DFT results

Y4Co2InGa3 in #8, +3% uniaxial strain along [010] by r2SCAN -> density of states within about 0.2 eV of the Fermi level 0.870 states/eV per atom
Pd5Ag3 in Cmmm by rMS-RPBEl -> density of states within about 0.2 eV of the Fermi level 0.815 states/eV per atom
Sc3RhNi2Ge3 in #38 by PBEsol -> density of states within about 0.2 eV of the Fermi level 0.498 states/eV per atom
Ge3C in #166, +2.4% biaxial strain in the (0001) plane by LAK -> density of states within about 0.2 eV of the Fermi level 0.045 states/eV per atom
BaMgAgGa in R3m, at 1.5 GPa by v2-sregTM -> density of states within about 0.2 eV of the Fermi level 0.661 states/eV per atom, mean Fermi velocity 3.404 10⁵ m/s
L12 FePd3 in #221, +4.5% biaxial strain in the (110) plane by OFR2 -> density of states within about 0.2 eV of the Fermi level 0.841 states/eV per atom, mean Fermi velocity 3.185 10⁵ m/s, spin polarisation near the Fermi level -46.00 %, largest spin moment on one atom 3.353 μB, energy relative to the unstrained cell 53.86 meV/atom, mean in-plane stress, positive in tension 12.98 GPa; vs expt.: unstrained FePd3 (Cu3Au type, Pm-3m): ordered moment = 2.7 μB (for Fe)
SnTe3 in #123 by WC (remark: doubtful: the k-mesh, or the interpolation on it, may be too coarse) -> density of states within about 0.2 eV of the Fermi level 0.485 states/eV per atom, mean Fermi velocity 10.00 10⁵ m/s
HfNb3Zn4 in #139 by r2SCAN -> density of states within about 0.2 eV of the Fermi level 0.518 states/eV per atom
TiY3N4 in #6 by LDA -> density of states within about 0.2 eV of the Fermi level 0.318 states/eV per atom
Ti3S2Te4 in P3m1, at 2 GPa by r2SCAN+rVV10 (remark: doubtful: the average over energy may be far from the value at the Fermi level itself, and can even change the other way) -> density of states within about 0.2 eV of the Fermi level 0.397 states/eV per atom
Sr2Pd4As3 in #119 by r2SCAN (remark: doubtful) -> density of states within about 0.2 eV of the Fermi level 0.457 states/eV per atom
Nb3SeS in #63 by WC (remark: doubtful) -> density of states within about 0.2 eV of the Fermi level 0.492 states/eV per atom
BaLa2Co in #160, (11-20) surface, 4.1 Å film by HSEsol -> density of states within about 0.2 eV of the Fermi level 0.702 states/eV per atom
V5Se4 in #87, on the lattice of Cr5Se4 by r2SCAN -> density of states within about 0.2 eV of the Fermi level 0.584 states/eV per atom
TiNbNi2Zn2 in #164, +1% uniaxial strain along [1-100] by rMS-RPBEl -> density of states within about 0.2 eV of the Fermi level 0.433 states/eV per atom
ZrNiAs in Cmcm, +1.6% biaxial strain in the (001) plane by TASK -> density of states within about 0.2 eV of the Fermi level 0.737 states/eV per atom
BaVNiP2 in #119 by LDA -> density of states within about 0.2 eV of the Fermi level 0.572 states/eV per atom, spin polarisation near the Fermi level 32.27 %, largest spin moment on one atom 0.696 μB, magnetocrystalline anisotropy (positive for an easy axis) 0.003 meV/atom, magnetocrystalline anisotropy per volume (positive for an easy axis) 0.029 MJ/m³, orbital moment of the most magnetic element -0.007 μB
SrLaAu2P2 in P-3m1, -2.4% uniaxial strain along [11-20] by LDA -> density of states within about 0.2 eV of the Fermi level 0.366 states/eV per atom
VSb4 in C2/c by PBEsol+SOC -> density of states within about 0.2 eV of the Fermi level 0.544 states/eV per atom, largest spin moment on one atom 0.689 μB, largest orbital moment on one atom, in size 0.011 μB
CuInSn in #99, at 4 GPa by r2SCAN -> density of states within about 0.2 eV of the Fermi level 0.371 states/eV per atom
CoPdB2 in Pmc21, on the lattice of CoNiB2 by HSEsol -> density of states within about 0.2 eV of the Fermi level 0.343 states/eV per atom
MnSeTe, free-standing 2D crystal, two layers, parallel, Se over Mn by HSE03 -> density of states within about 0.2 eV of the Fermi level 0.356 states/eV per atom, spin polarisation near the Fermi level 74.85 %, largest spin moment on one atom 3.878 μB
Ta2AlC MAX phase in P63/mmc by PBEsol+SOC -> density of states within about 0.2 eV of the Fermi level 0.369 states/eV per atom
TiMo2TaSi4 in Pmm2, -2.4% biaxial strain in the (100) plane by AM05 (remark: doubtful) -> density of states within about 0.2 eV of the Fermi level 0.464 states/eV per atom